| formula | symmetry | functional | result |
|---|---|---|---|
| WMoO6 | No. 99 | PBE | volume of the conventional unit cell 115.9 Å³; number of formula units Z 1 |
| SrZn2N2 | P-3m1 | SG4 | volume of the conventional unit cell (5 atoms) 66.20 Å³ |